DFT results

crystal  symmetry  functional  lightness (L*)  CIELAB a*  color parameter b*  C* (CIELAB color)
Mg2Ni3Sn3  P63/mcm  DFT-r2SCAN  83  1  6  6